crystal, space group, method, result
NaSrBeF5, C2/c, DFT-r2SCAN, volume 13.4 Å³/atom
La3Si2, P4/mbm, LAK, net moment 0.14 μB/atom